First-principles data

Formula & Space group & Theory & Result \\
\hline
Ba4MgC4N8F2 & P21/c, monoclinic & r²SCAN & hole effective mass mh* at 3° to the [10−1] axis 1.6 m_e; hole effective mass mh* at 3° to the [101] axis 2.8 m_e; hole effective mass along [010] 3.1 m_e \\
Sm3NiAlS7 & P63 & r²SCAN & hole effective mass in the ab plane 2.1 m_e; c-axis hole effective mass 4.0 m_e \\
CsS3 & P-1 & r2SCAN+rVV10 & hole effective mass mh* at 24° to the [110] axis 2.8 m_e; hole effective mass mh* at 12° to the [011] axis 5.0 m_e; hole effective mass mh* at 20° to the [1−11] axis 8.7 m_e \\
TiCuPSe5 & P-1, triclinic & r2SCAN+rVV10 & hole effective mass along the a axis 0.47 m_e; hole effective mass mh* at 18° to the [011] axis 23 m_e \\
CeLaAsO2 & I4mm, tetragonal & r²SCAN & hole effective mass in the ab plane 0.56 m_e; c-axis hole effective mass 3.5 m_e \\
C18H12N2O4Zn & P-1, triclinic & r2SCAN+rVV10 & hole effective mass along [010] 4.7 m_e \\
barium indate (Ba2In2O5) & P4/mmm, tetragonal & r²SCAN & hole effective mass in the ab plane 0.60 m_e \\
K2CsBP2 & C2/c, monoclinic & r2SCAN+rVV10 & hole band mass in a direction inclined at 12° to [100] 0.81 m_e; hole effective mass along [010] 2.0 m_e; effective mass of holes at 12° to the ab-plane normal 2.8 m_e \\